Computed values

crystal, space group, theory, calculated band gap of the insulating spin channel [eV]
Mn2Se4Ta, "P-1, #2", r²SCAN, 0.47